Calculations on MgCdTeSe (space group #9) with r2SCAN+rVV10 yield a V_zz(Te) of -11.4 ×10²¹ V/m², an EFG asymmetry parameter η at the Te site of 0.61, a V_zz(Se) of 7.10 ×10²¹ V/m² and an EFG asymmetry parameter η at the Se site of 0.85.
With r2SCAN, we obtain for CsNi(CN)2Cl (space group I4/mmm) a V_zz(Cs) of 6.13 ×10²¹ V/m², an EFG asymmetry parameter η at the Cs site of 0.00, a Cs NQCC (absolute value) of 0.508 MHz, a highest Cs NQR frequency of 0.109 MHz, a V_zz(C) of -5.48 ×10²¹ V/m² and an EFG asymmetry parameter η at the C site of 0.09.
With r2SCAN+rVV10, we obtain for Cs4RbBr5 (space group #139) a V_zz(Rb) of -1.18 ×10²¹ V/m², an EFG asymmetry parameter η at the Rb site of 0.00, a Rb NQCC (absolute value) of 3.81 MHz and a highest Rb NQR frequency of 1.90 MHz.
With r2SCAN+U, we obtain for Cu2PtO5 (space group #15) a V_zz(Cu) of 16.0 ×10²¹ V/m², an EFG asymmetry parameter η at the Cu site of 0.98, a Cu NQCC (absolute value) of 85.2 MHz and a highest Cu NQR frequency of 49.0 MHz.
With r2SCAN, we obtain for SrFe2AsP (space group #107) a V_zz(Sr) of -2.03 ×10²¹ V/m², an EFG asymmetry parameter η at the Sr site of 0.45, a Sr NQCC (absolute value) of 15.0 MHz, a highest Sr NQR frequency of 2.45 MHz, a V_zz(Fe) of 2.78 ×10²¹ V/m² and an EFG asymmetry parameter η at the Fe site of 0.95.
Calculations on MgRuBi (space group I4/mmm) with r2SCAN yield a V_zz(Mg) of 0.20 ×10²¹ V/m², an EFG asymmetry parameter η at the Mg site of 0.00, a Mg NQCC (absolute value) of 0.961 MHz, a highest Mg NQR frequency of 0.288 MHz, a V_zz(Ru) of -5.01 ×10²¹ V/m² and an EFG asymmetry parameter η at the Ru site of 0.18.
Calculations on V2WMo (space group #123) with r2SCAN yield a V_zz(V) of 0.05 ×10²¹ V/m², an EFG asymmetry parameter η at the V site of 0.00, a V NQCC (absolute value) of 0.065 MHz, a highest V NQR frequency of 0.014 MHz, a V_zz(W) of 1.71 ×10²¹ V/m² and an EFG asymmetry parameter η at the W site of 0.00.
With r2SCAN, we obtain for V2CrSi (space group #131) a V_zz(V) of 3.29 ×10²¹ V/m², an EFG asymmetry parameter η at the V site of 0.26, a V NQCC (absolute value) of 4.14 MHz, a highest V NQR frequency of 0.881 MHz, a V_zz(Cr) of 1.40 ×10²¹ V/m² and an EFG asymmetry parameter η at the Cr site of 0.00.
Calculations on BaIn4 (space group #12) with r2SCAN yield a V_zz(Ba) of 1.67 ×10²¹ V/m², an EFG asymmetry parameter η at the Ba site of 0.20, a Ba NQCC (absolute value) of 9.54 MHz and a highest Ba NQR frequency of 4.80 MHz.
Calculations on La2Rh4Sn3Ge (space group #115) with r2SCAN yield a V_zz(La) of 3.27 ×10²¹ V/m², an EFG asymmetry parameter η at the La site of 0.33, a La NQCC (absolute value) of 16.3 MHz, a highest La NQR frequency of 3.46 MHz, a V_zz(Ge) of -5.97 ×10²¹ V/m² and an EFG asymmetry parameter η at the Ge site of 0.00.
Calculations on Na2BaNpF8 (space group #119) with r2SCAN+U yield a V_zz(Ba) of -6.05 ×10²¹ V/m², an EFG asymmetry parameter η at the Ba site of 0.00, a Ba NQCC (absolute value) of 34.5 MHz, a highest Ba NQR frequency of 17.3 MHz, a V_zz(F) of 4.19 ×10²¹ V/m² and an EFG asymmetry parameter η at the F site of 0.20.
With r2SCAN, we obtain for Li2CaZrF8 (space group #82) a V_zz(Ca) of -0.75 ×10²¹ V/m², an EFG asymmetry parameter η at the Ca site of 0.00, a Ca NQCC (absolute value) of 0.738 MHz, a highest Ca NQR frequency of 0.158 MHz, a V_zz(Zr) of -2.32 ×10²¹ V/m² and an EFG asymmetry parameter η at the Zr site of 0.00.
With r2SCAN+rVV10, we obtain for K3CrPu2Se6 (space group C2/m) a V_zz(Cr) of 0.33 ×10²¹ V/m², an EFG asymmetry parameter η at the Cr site of 0.29, a Cr NQCC (absolute value) of 1.21 MHz and a highest Cr NQR frequency of 0.611 MHz.
With r2SCAN, we obtain for MgCu5Al7 (space group #44) a V_zz(Mg) of -0.19 ×10²¹ V/m², an EFG asymmetry parameter η at the Mg site of 0.04, a Mg NQCC (absolute value) of 0.891 MHz and a highest Mg NQR frequency of 0.267 MHz.
Calculations on Sc4Rh7Sb6 (space group #229) with r2SCAN yield a V_zz(Sc) of 5.92 ×10²¹ V/m², an EFG asymmetry parameter η at the Sc site of 0.00, a Sc NQCC (absolute value) of 31.5 MHz, a highest Sc NQR frequency of 6.75 MHz, a V_zz(Sb) of 5.96 ×10²¹ V/m² and an EFG asymmetry parameter η at the Sb site of 0.00.
With r2SCAN, we obtain for La2MnNi2 (space group Immm) a V_zz(La) of -7.41 ×10²¹ V/m², an EFG asymmetry parameter η at the La site of 0.81, a La NQCC (absolute value) of 36.9 MHz, a highest La NQR frequency of 7.35 MHz, a V_zz(Mn) of 7.38 ×10²¹ V/m² and an EFG asymmetry parameter η at the Mn site of 0.82.
Calculations on Ti2V4C3P3 (space group #15) with r2SCAN yield a V_zz(Ti) of -1.38 ×10²¹ V/m², an EFG asymmetry parameter η at the Ti site of 0.53, a Ti NQCC (absolute value) of 8.23 MHz and a highest Ti NQR frequency of 1.71 MHz.
Calculations on C6H6CuIN2O (space group P21/c) with r2SCAN+rVV10 yield a V_zz(Cu) of -5.94 ×10²¹ V/m², an EFG asymmetry parameter η at the Cu site of 0.45, a Cu NQCC (absolute value) of 31.6 MHz, a highest Cu NQR frequency of 16.3 MHz, a V_zz(O) of -13.8 ×10²¹ V/m² and an EFG asymmetry parameter η at the O site of 0.40.
With r2SCAN, we obtain for Ti3GeO (space group Cmcm) a V_zz(Ge) of -3.77 ×10²¹ V/m², an EFG asymmetry parameter η at the Ge site of 0.77, a Ge NQCC (absolute value) of 17.9 MHz, a highest Ge NQR frequency of 2.83 MHz, a V_zz(O) of 2.49 ×10²¹ V/m² and an EFG asymmetry parameter η at the O site of 0.35.
Calculations on Cs2BaOs3O12 (space group #166) with r2SCAN yield a V_zz(Cs) of -5.54 ×10²¹ V/m², an EFG asymmetry parameter η at the Cs site of 0.00, a Cs NQCC (absolute value) of 0.459 MHz, a highest Cs NQR frequency of 0.098 MHz, a V_zz(Ba) of 1.99 ×10²¹ V/m² and an EFG asymmetry parameter η at the Ba site of 0.00.
Calculations on TiVGa2 (space group #123) with r2SCAN yield a V_zz(Ti) of 2.69 ×10²¹ V/m², an EFG asymmetry parameter η at the Ti site of 0.00, a Ti NQCC (absolute value) of 16.1 MHz, a highest Ti NQR frequency of 3.44 MHz, a V_zz(V) of 1.74 ×10²¹ V/m² and an EFG asymmetry parameter η at the V site of 0.00.
With r2SCAN+rVV10, we obtain for RbCaBiBr6 (space group #149) a V_zz(Rb) of -0.128 ×10²¹ V/m², an EFG asymmetry parameter η at the Rb site of 0.00, a Rb NQCC (absolute value) of 0.413 MHz, a highest Rb NQR frequency of 0.207 MHz, a V_zz(Ca) of 0.068 ×10²¹ V/m² and an EFG asymmetry parameter η at the Ca site of 0.00.
Calculations on NaBi(CO3)2 (space group #26) with r2SCAN yield a V_zz(Na) of 1.05 ×10²¹ V/m², an EFG asymmetry parameter η at the Na site of 0.73, a Na NQCC (absolute value) of 2.65 MHz, a highest Na NQR frequency of 1.44 MHz, a V_zz(Bi) of 5.65 ×10²¹ V/m² and an EFG asymmetry parameter η at the Bi site of 0.48.
With r2SCAN, we obtain for PbS3O10 (space group #60) a V_zz(Pb) of 5.11 ×10²¹ V/m² and an EFG asymmetry parameter η at the Pb site of 0.50.
Calculations on Sm2MgGe2 (space group #127) with r2SCAN yield a V_zz(Mg) of -0.39 ×10²¹ V/m², an EFG asymmetry parameter η at the Mg site of 0.00, a Mg NQCC (absolute value) of 1.90 MHz, a highest Mg NQR frequency of 0.569 MHz, a V_zz(Ge) of 9.13 ×10²¹ V/m² and an EFG asymmetry parameter η at the Ge site of 0.95.
Calculations on KUO3Br (space group #63) with r2SCAN yield a V_zz(K) of -1.66 ×10²¹ V/m², an EFG asymmetry parameter η at the K site of 0.98, a K NQCC (absolute value) of 2.42 MHz, a highest K NQR frequency of 1.39 MHz, a V_zz(U) of 60.6 ×10²¹ V/m² and an EFG asymmetry parameter η at the U site of 0.89.
With r2SCAN, we obtain for Mg8RuCu2 (space group #71) a V_zz(Ru) of -4.82 ×10²¹ V/m², an EFG asymmetry parameter η at the Ru site of 0.54, a Ru NQCC (absolute value) of 53.6 MHz, a highest Ru NQR frequency of 15.3 MHz, a V_zz(Cu) of 1.01 ×10²¹ V/m² and an EFG asymmetry parameter η at the Cu site of 0.19.
With r2SCAN+rVV10, we obtain for mercuric amidochloride (Hg(NH2)Cl) (space group #51) a V_zz(N) of 0.62 ×10²¹ V/m², a N NQCC (absolute value) of 0.306 MHz, a highest N NQR frequency of 0.291 MHz, a V_zz(H) of 3.10 ×10²¹ V/m² and an EFG asymmetry parameter η at the H site of 0.04.
Calculations on GaICl (space group C2/m) with r2SCAN+rVV10 yield a V_zz(Ga) of -12.2 ×10²¹ V/m², an EFG asymmetry parameter η at the Ga site of 0.51, a Ga NQCC (absolute value) of 50.3 MHz, a highest Ga NQR frequency of 26.2 MHz, a V_zz(I) of -48.4 ×10²¹ V/m² and an EFG asymmetry parameter η at the I site of 0.38.
Calculations on Ta6WFe (space group #139) with r2SCAN yield a V_zz(W) of -19.9 ×10²¹ V/m² and an EFG asymmetry parameter η at the W site of 0.01.
With r2SCAN, we obtain for Mg14NiBi (space group #187) a V_zz(Ni) of 0.80 ×10²¹ V/m², an EFG asymmetry parameter η at the Ni site of 0.00, a Ni NQCC (absolute value) of 3.14 MHz, a highest Ni NQR frequency of 1.57 MHz, a V_zz(Bi) of 12.3 ×10²¹ V/m² and an EFG asymmetry parameter η at the Bi site of 0.00.
With r2SCAN, we obtain for LaNi2Al2 (space group #129) a V_zz(La) of 2.57 ×10²¹ V/m², an EFG asymmetry parameter η at the La site of 0.00, a La NQCC (absolute value) of 12.8 MHz and a highest La NQR frequency of 2.74 MHz.